Computed values

| Crystal | Symmetry | Case | Theory | Remark | Result |
|---|---|---|---|---|---|
| Hf2Ni2Au | P4/mbm, no. 127 | - | PBEsol+DMFT | - | largest long-lived d-shell local moment in the paramagnetic state 0.027 Bohr magnetons; largest equal-time local magnetic moment of any d shell 1.028 Bohr magnetons; m*/m_band 1.072 |
| Zr2OsCo | R-3m | -1.5% biaxial strain in the (110) plane | PBEsol+DMFT | not the ground state | largest long-lived d-shell local moment in the paramagnetic state 0.676 Bohr magnetons; largest equal-time local magnetic moment of any d shell 1.537 Bohr magnetons; m*/m_band 1.935 |
| ilmenite nickel titanium oxide | R-3, no. 148 | Ga dopant on a Ti site, 1 in 8 | PBEsol+DMFT | not the ground state | largest long-lived d-shell local moment in the paramagnetic state 1.833 Bohr magnetons; largest equal-time local magnetic moment of any d shell 1.885 Bohr magnetons |
| BaZrPd2Sb2 | P-3m1, no. 164 | +3% biaxial strain in the (0001) plane | PBEsol+DMFT | - | largest long-lived d-shell local moment in the paramagnetic state 0.000 Bohr magnetons; largest equal-time local magnetic moment of any d shell 0.685 Bohr magnetons; m*/m_band 1.007 |
| ZrTiGe2Si2 | C2 | - | PBEsol+DMFT | - | largest long-lived d-shell local moment in the paramagnetic state 0.095 Bohr magnetons; largest equal-time local magnetic moment of any d shell 1.621 Bohr magnetons; m*/m_band 1.063 |
| RhPt2 | Immm, no. 71 | - | PBEsol+DMFT | - | largest long-lived d-shell local moment in the paramagnetic state 0.250 Bohr magnetons; largest equal-time local magnetic moment of any d shell 1.305 Bohr magnetons; m*/m_band 1.135 |
| MgCrO2 | P4/mmm | - | PBEsol+DMFT | not the ground state | largest long-lived d-shell local moment in the paramagnetic state 3.862 Bohr magnetons; largest equal-time local magnetic moment of any d shell 3.912 Bohr magnetons |
| HfRuFeGa | F-43m, no. 216 | - | PBEsol+DMFT | - | largest long-lived d-shell local moment in the paramagnetic state 0.826 Bohr magnetons; largest equal-time local magnetic moment of any d shell 1.868 Bohr magnetons; m*/m_band 1.659 |